1. In2TeSe (space group R3m): PBE+D3(BJ) cell volume V (hexagonal axes) 771.2 Å³, number of formula units Z 6, volume per atom 32.13 Å³
2. tetragonal TiAlCu2 (space group P4/nmm): EAM (force field) (remark: doubtful: it relaxed to a cell whose proportions differ from the given one's by over 8%) cell volume V (Z = 2) 117.0 Å³, volume per atom 14.63 Å³
3. monoclinic MgCuGaSe3 (space group Cm): PET-MAD-S 1.6 (machine-learned potential) volume of the conventional unit cell 280.3 Å³, number of atoms in the cell 12
4. trigonal GaAl3N2As2 (space group P3m1): MS1 conventional cell volume 132.4 Å³, number of formula units Z 1, volume per atom 16.55 Å³
5. monoclinic YBiSnO6 (space group P2/c): r2SCAN+rVV10 cell volume 455.4 Å³, number of atoms in the cell 36
6. trigonal Ta6CN2 (space group P-31m): r2SCAN+rVV10 unit cell volume 120.7 Å³, number of atoms in the cell 9
7. AlB2-type terbium diboride: BLYP conventional cell volume 38.04 Å³, number of formula units Z 1, volume per atom 12.68 Å³
8. monoclinic Sc4IrCuAuIn (space group P2/m): DFT-r2SCAN unit-cell volume 301.2 Å³, number of formula units Z 2, volume per atom 18.83 Å³
9. trigonal KAl(SO4)2 (aluminum potassium sulfate) (space group P-3): DFT-r2SCAN unit-cell volume (Z = 1) 154.1 Å³
10. rhombohedral GeSb2Te4 (GST124) (space group R3m): rev-vdW-DF2 cell volume V (hexagonal axes) 665.6 Å³, number of atoms in the cell 21
11. monoclinic K2Na3NpO6 (space group C2/m): DFT-r2SCAN unit cell volume 373.2 Å³, number of formula units Z 2, volume per atom 15.55 Å³
12. rhombohedral TaNbMoP3 (space group R3): SevenNet-0 (machine-learned potential) unit cell volume (hexagonal axes) 279.6 Å³, number of formula units Z 3